## Cu6Br5Cl (space group P3m1)
r2SCAN+rVV10 results
m_e* (∥ ab): 0.34 m0
conduction-band effective mass along c: 0.25 m0